First-principles data

Ac(100)/NaInSe$_2$(10-14) by r2SCAN+rVV10 with HSE06 band edges (remark: this method failed a lab check: a barrier's change between two metals on one substrate) => n-type Schottky barrier 0.00908 eV, p-type Schottky barrier 1.77 eV
Cs$_4$PdP$_2$O$_8$ (P-1) by r2SCAN shifted to the HSE06 gap => index of refraction at 49° to the a-axis for a wavelength of 589 nm 1.62, RI at 589 nm (38° from the c axis) 1.63, refractive index at 589 nm for light polarized at 51° to b 1.76
BaAg2HfS4 (I222) by r2SCAN and r2SCAN+rVV10 => n (E ∥ a) 2.514, refractive index n$_b$ (E ∥ b) 2.489, n (E ∥ c) 2.421
CCl$_3$F$_3$Si (C2/m) by HSE12 => calculated energy band gap 8.3 eV
InMg$_2$LiSe$_4$ (Pmn2$_1$), Li antisite on the Mg site (Li$_{Mg}$), in the growth that favours it most by r2SCAN+rVV10 with HSE06 band edges => formation energy with the Fermi level at midgap 0.29 eV
Cu2ZnSnTe3Se (Cm), holes by r2SCAN + spin-orbit coupling (remark: The undoped crystal's own electrons and holes change the coefficient by 10 μV/K or more up to 10²⁰ per cm³ at 300 K, up to 10²⁰ at 600 K and up to 10²⁰ at 900 K, and the second set's often at heavier doping and lower temperature too. Those values, of which some even have their sign reversed, hang on the overlap, and on giving electrons and holes the same relaxation time. r2SCAN can close a real gap. HSE06 gives these bands a gap of 0.27 eV) => Seebeck coefficient at 600 K and a carrier concentration of 1e+18 cm⁻³ -6 μV/K, Seebeck coefficient at 600 K and a carrier concentration of 1e+19 cm⁻³ 4 μV/K, Seebeck coefficient at 600 K and a carrier concentration of 1e+20 cm⁻³ 74 μV/K, Seebeck coefficient at 600 K and a carrier concentration of 1e+21 cm⁻³ 80 μV/K
La3YIn2 (Pmc21) by r2SCAN => La–In nearest-neighbor distance 3.24 angstrom, Y–In nearest-neighbor distance 3.26 angstrom, distance between nearest lanthanum atoms 3.29 angstrom
Cd$_2$ZnC$_3$N$_6$ (C2/m), at 16 GPa by PBEsol => frequency of the lowest Γ-point optical mode (negative values denote imaginary frequencies) 75.55 cm⁻¹
amorphous Sb$_{36}$Ge$_8$Te$_{56}$ by r2SCAN+rVV10 (remark: a learned potential made the glass) => harmonic vibrational heat capacity per unit mass at 100 K 0.172 J/g·K, harmonic vibrational heat capacity per unit mass at 150 K 0.189 J/g·K, harmonic vibrational heat capacity per unit mass at 200 K 0.196 J/g·K, harmonic vibrational heat capacity per unit mass at 250 K 0.200 J/g·K, harmonic vibrational heat capacity per unit mass at room temperature 0.201 J/g·K, harmonic vibrational heat capacity per unit mass at 400 K 0.203 J/g·K
GaK$_3$O$_3$ (C2/m) by r2SCAN => principal component of the electric field gradient at the gallium site 9.04 ×10²¹ V/m², quadrupole asymmetry parameter for gallium 0.34, absolute value of eQV_zz/h at the gallium nucleus 37.4 MHz, highest nuclear quadrupole resonance frequency of gallium 19.0 MHz
PbK$_2$CsCl$_5$ (Immm) by r2SCAN+rVV10 => energy above the hull (EAH) 67 meV/atom, cohesive energy (E$_{coh}$) 3.34 eV per atom, crystal density 3.14 g/cm³, ΔE$_f$ with SOC -1.938 eV per atom
GaInPdBa (R3m) by r2SCAN => N(E) within ~0.2 eV of E$_F$ 0.708 states/eV per atom, average band velocity magnitude at E$_F$ 4.326 10⁵ m/s